First-principles data

When Br4I2SeTl2 in I4/m, No. 87 is calculated with r2SCAN+rVV10, the calculated band gap is 1.5 eV.
When Ge23Si4 in Fd-3m, No. 227 is calculated with HSE06 hybrid DFT, the calculated band gap is 1.0 eV.